At the HSE06+D3 level, TlHS (space group Cmc21) shows a magnetic moment per formula unit of 0.00 μB. According to DFT-r2SCAN, Ag7O8(SO4) (space group #216) has a magnetic moment per formula unit of 0.00 μB.